{"formula": "rhombohedral CsRb2TlAt4", "sg": "R-3m", "xc": "r2SCAN+rVV10", "unit-cell volume (hexagonal axes, Z = 3) [Å³]": 1243}
{"formula": "monoclinic CuBi3O6", "sg": "P2/m", "xc": "r2SCAN-L", "unit cell volume (Z = 1) [Å³]": 147.1}
{"formula": "orthorhombic ScRhPtPd", "sg": "Pmmm", "xc": "mBEEF", "unit cell volume [Å³]": 60.65, "number of atoms in the cell": 4, "volume per atom [Å³]": 15.16}
{"formula": "α-sodium metavanadate", "xc": "r2SCAN+rVV10", "conventional cell volume [Å³]": 537.2, "number of atoms in the cell": 40}
{"formula": "orthorhombic SrCuAl3", "sg": "Fmm2", "xc": "SCAN+rVV10", "cell volume V [Å³]": 397.1, "number of formula units Z": 4, "volume per atom [Å³]": 19.85}
{"formula": "NiAs-type TiSb", "sg": "P63/mmc", "xc": "GGA-PBE", "conventional cell volume (4 atoms) [Å³]": 89.53}
{"formula": "monoclinic Al6AsP5", "sg": "Cm", "xc": "r2SCAN+rVV10", "unit cell volume [Å³]": 499.4, "number of formula units Z": 2}
{"formula": "hexagonal LaNiAs", "sg": "P63/mmc", "xc": "PET-OMat-S (machine-learned potential)", "cell volume V (6 atoms) [Å³]": 123.8}
{"formula": "trigonal CdHgZn2Se4", "sg": "P3m1", "xc": "HSE", "cell volume V (8 atoms) [Å³]": 209.1, "volume per atom [Å³]": 26.14}
{"formula": "VIrRh2", "sg": "P4/mmm", "xc": "r²SCAN", "cell volume (Z = 1) [Å³]": 54.24}
{"formula": "FeTi2S4", "sg": "C2/m", "xc": "GGA-PBEsol", "unit-cell volume [Å³]": 206.0, "number of atoms in the cell": 14}
{"formula": "orthorhombic GeSi3", "sg": "Pmmn", "xc": "GGA-PBEsol", "unit cell volume [Å³]": 166.1, "number of atoms in the cell": 8}
{"formula": "CrIr2", "sg": "I4/mmm", "xc": "GGA-PBEsol", "unit cell volume (Z = 2) [Å³]": 78.99, "volume per atom [Å³]": 13.16}
{"formula": "Au2InGaSe2Te2", "sg": "C2", "xc": "GGA-PBEsol", "volume of the unit cell [Å³]": 453.5, "number of formula units Z": 2}
{"formula": "CrMn2NiN", "sg": "P-4m2", "xc": "r²SCAN", "unit cell volume [Å³]": 58.50, "number of atoms in the cell": 5, "volume per atom [Å³]": 11.70}
{"formula": "Cu5AgO2", "sg": "Cm", "xc": "GGA-PBEsol", "unit-cell volume [Å³]": 185.9, "number of formula units Z": 2, "volume per atom [Å³]": 11.62}